Simulation summary

crystal, symmetry, case, theory, remark, result, experiment
Ca4PdO6, R-3c, -, DFT-r2SCAN, -, high-frequency dielectric constant 4.67; ionic dielectric constant 11.2; real part of the refractive index 2.16; double refraction 0.063; normal-incidence reflectance below the band gap 0.135; electronic part of the polarisability (α_el) 18.3 Å³ per formula unit, -
Sc₂HfGa₆, "P6/mmm, #191", -, DFT-r2SCAN, -, C11 180 GPa; C12 60.4 GPa; C13 81.9 GPa; C33 116 GPa; C44 84.3 GPa, -
Cs₂Hg₂UBr₆, "C2/m, #12", -, r2SCAN+rVV10, -, magnitude of the U spin magnetic moment with spin-orbit coupling 1.83 Bohr magnetons; total spin magnetic moment with spin-orbit coupling 1.90 μB per formula unit, -
In2GaTe4, I-42m, -, r2SCAN+rVV10, -, 450 nm reflectance 38 %; 550 nm reflectance 32 %; 633 nm reflectance 31 %; 650 nm reflectance 30 %, -
Sr2CrNbO6, C2/m, -, DFT-HSE06, -, largest magnitude of the magnetisation integrated over one Cr-centred atomic sphere 2.41 Bohr magnetons, -
EuHI, "P4/nmm, #129", -, r2SCAN+rVV10, -, N_v at 300 K 3.8e+21 cm⁻³; energy offset ΔE to the next same-spin valence band 0.00 eV; depth of the opposite-spin valence-band top below the VBM 2.30 eV, -
YFe₂CmO₆, "Pmc2₁, #26", -, DFT-HSE06, -, theoretical band gap E_g 3.65 eV, -
LaIrCo₂, "R-3m, #166", on the lattice of LaFeCo2, DFT-r2SCAN, -, mean nearest-neighbour distance 2.517 angstrom; Ir-site bond length averaged over the 6 nearest neighbours 2.387 angstrom, -
SiSbSe₃, "R-3, #148", -, PET-OMat-S+D3(BJ) (machine-learned potential), -, elastic stiffness constant C44 10.81 GPa; Poisson's ratio (Voigt–Reuss–Hill average) 0.299, -
La₂Pd₂O₇, "Fd-3m, #227", -, DFT-r2SCAN, -, Pd–O nearest-neighbor distance 2.04 angstrom; La–O nearest-neighbor distance 2.28 angstrom, -
RbKTl2Ag4Te4, C2/m, -, DFT-r2SCAN, -, average volume per atom 31.7 Å³ per atom, -
hcp Ru, P63/mmc, "(10-10) surface, ending in Ru over Ru", DFT-r2SCAN, -, surface formation energy 3.19 J/m2, -
LaMgPt4, F-43m, -, DFT-r2SCAN, -, modulus of elasticity in shear 56.0 GPa; Young's modulus of elasticity 151 GPa; Poisson's ratio (μ) 0.35; volumetric mass density 14 g/cm^3; bulk modulus B 163 GPa; A^U 0.10, -
zinc-blende magnesium sulfide, -, -, PBEsol+D3(BJ), -, theoretical direct band gap 3.464 eV, -
TaNiB₂, "Pnma, #62", dilute Au solute, DFT-r2SCAN, it replaces Ni, solution energy E_sol at solute saturation 2.56 eV; volume change 8.1 Å³ per solute atom, -
Rh₂Se₃, "Pbcn, #60", -, r2SCAN + spin-orbit coupling, "The undoped crystal's own electrons and holes change the coefficient by 10 μV/K or more up to 10²⁰ per cm³ at 300 K, up to 10²⁰ at 600 K and up to 10²¹ at 900 K, and the second set's often at heavier doping and lower temperature too. Those values, of which some even have their sign reversed, hang on the overlap, and on giving electrons and holes the same relaxation time. r2SCAN can close a real gap. HSE06 gives these bands a gap of 0.20 eV", Seebeck coefficient S_a of the undoped material at 300 K -26 μV/K; Seebeck coefficient S_a of the undoped material at 600 K -14 μV/K; Seebeck coefficient S_a of the undoped material at 900 K 14 μV/K; undoped b-axis Seebeck coefficient at 300 K -11 μV/K; undoped b-axis Seebeck coefficient at 600 K -8 μV/K; undoped b-axis Seebeck coefficient at 900 K -20 μV/K, -
Mn₃O₄F₂, "Cm, #8", -, r2SCAN+U, -, magnetic moment 0.00 μ_B/atom, -
CaCrSi₂O₆, "C2/c, #15", -, r2SCAN+U, elastically unstable, C44 58.6 GPa; C55 44.8 GPa; C66 -49.9 GPa; C15 26.8 GPa; C25 1.4 GPa; C35 38.6 GPa, -
RhAsS, "Pca2₁, #29", -, DFT-r2SCAN, -, distance to the convex hull 0.0 meV atom⁻¹; atomisation energy per atom 4.50 eV per atom; volumetric mass density 7.11 g/cm^3, "RhAsS (pyrite-type derivative): density = 7.22 g/cm³ (298 K, X-ray density)"
stannite-type silver zinc tin sulfide, -, -, r2SCAN shifted to the HSE06 gap, -, n_∞ 2.52; high-frequency dielectric constant 6.35; n(589 nm) 2.70; zero-frequency electronic birefringence Δn(0) 0.082; Δn at 589 nm 0.371; optical absorption edge at 1 μm⁻¹ (direct transitions only) 1.37 eV, -
RbNaLi6Si2O8, C2/m, "(100) surface, ending in Rb over 2 O, from the bulk band edges", DFT-HSE06, -, surface ionization potential 4.77 eV, -
pyrophanite (MnTiO3), R-3, at 600 K, r2SCAN+U, -, third- to second-order force ratio F_3/F_2 in percent at classical thermal displacements 21; % of heat-carrying phonon scattering from 4ph processes 12; 100 × κ_C/(κ_P + κ_C) 18, -
C₆H₆CoNO₃P, "P-1, #2", -, r2SCAN+rVV10, -, ⟨q_Bader⟩(N) -1.35 e; ⟨q_Bader⟩(H) 0.09 e; ⟨q_Bader⟩(Co) 1.37 e; ⟨q_Bader⟩(C) 0.06 e; ⟨q_Bader⟩(P) 3.66 e; ⟨q_Bader⟩(O) -1.51 e, -
copper iron selenide, "P-42m, #111", -, DFT-r2SCAN, -, maximum phonon frequency 265 cm-1; highest zone-center longitudinal optical phonon frequency 265 cm-1; ⟨ω_ph⟩ 154 cm-1; Debye characteristic temperature from the first moment of the phonon spectrum 295 K; width of the largest phonon bandgap 38 cm-1; zero-point energy correction 28.6 meV atom⁻¹, -
Sr4OCl6, P63mc, "(10-10) surface, ending in Cl over 2 Cl, from the bulk band edges", DFT-HSE06, -, CBM depth below vacuum 1.23 eV, -
CsNdTe2, R-3m, "(10-11) surface, ending in half a plane of Cs over Te", r2SCAN+rVV10, 4f levels left out, mean of the two principal surface stresses (tension positive) 0.3 N/m, -
NiIn₂O₅, "C2/m, #12", -, r2SCAN+U, -, volumetric mass density 6.75 g/cm^3; energy relative to competing phases 69 meV atom⁻¹, -
Ti₆NbMoCo₄, "I4/mmm, #139", -, DFT-PBEsol, -, K_0 183 GPa, -
SC16 gallium arsenide, "Pa-3, #205", "Sc incorporated on the Ga sublattice, 1 in 16", DFT-r2SCAN, -, lattice parameter a 6.986 angstrom; ⟨d⟩ from the doped site to its 4 NNs 2.644 angstrom; ΔV_atom/V_atom 1.075 %, -
Pb4Bi2S7, R-3m, -, r2SCAN+rVV10 shifted to the HSE06 gap, -, real part of the refractive index at 589 nm with the electric field perpendicular to c 4.67; refractive index along the c axis at 589 nm 4.66, -
Be₂As₂O₇, "C2/c, #15", -, DFT-HSE06, -, theoretical min. direct gap 5.92 eV; theoretical electronic band gap E_g with SOC included 5.88 eV, -
Ag2CdO4, I41/a, "F on O's site, in equilibrium with the phases into which the crystal would decompose", r2SCAN with HSE06 band edges, further charges may be stable, defect formation energy of the +1 charge state for E_F at the valence band edge -0.63 eV; defect formation energy of the -1 charge state for E_F at the valence band edge 3.14 eV, -